r²SCAN+D3(BJ) predicts that C4N5S3 in P-1, no. 2 (+2% uniaxial deformation along [010]) has a density of states within about 0.4 eV of the Fermi energy of 0.182 states/eV per atom.